First-principles data

Task: estimate the r²SCAN result for SrCa₂LaIr (space group P4/mmm, no. 123).
Answer: unit cell volume (5 atoms) 184.9 Å³

Task: estimate the CHGNet 0.3.0 (machine-learned potential) result for Al₆P₅As (space group P3m1, no. 156).
Answer: unit cell volume (12 atoms) 255.2 Å³